Computed values

* In4Bi3Ni5 (P3m1, #156): DFT (PBEsol) mean atomic volume 20 A^3/atom
* CrF4 (C2/c, #15), at a temperature of 300 K: r2SCAN+U+rVV10 median free path ℓ of the phonons that carry heat 10 nm, v_median of heat-carrying phonons 2.4 km s⁻¹, median lifetime of the phonons responsible for heat conduction 3.2 ps
* Y2CSe (R3m, #160): r2SCAN meta-GGA c_v at 298 K 0.333 kJ/(kg K)
* C24H32CuN8O4S2 (P-1): r2SCAN+rVV10 B/G ratio 1.92, v_l 4.15 km s⁻¹, sound velocity v_T (shear mode) 2.30 km s⁻¹, mean sound velocity v_m 2.57 km s⁻¹, T_Debye 363 K, κ_min 1.1 W m⁻¹ K⁻¹
* Ga3Nb2Zr4C3 (C2/c, #15): r2SCAN meta-GGA average atomic basin volume of zirconium from Bader analysis 13.8 Å^3, average atomic basin volume of niobium from Bader analysis 14.2 Å^3, average atomic basin volume of gallium from Bader analysis 22.7 Å^3, average atomic basin volume of carbon from Bader analysis 13.3 Å^3
* AgAsCO (P21/m, #11): HSE06+D3 (remark: without LO-TO splitting) highest phonon wavenumber at q = 0 (without LO–TO splitting) 2023 cm^-1
* IrCu7Zn3 (Cm): r2SCAN meta-GGA computed bandgap 0.0 eV
* SrCr(PO4)2 (C2/m): r2SCAN+U (remark: has imaginary modes) maximum imaginary frequency in the phonon spectrum (given as negative) -51 cm^-1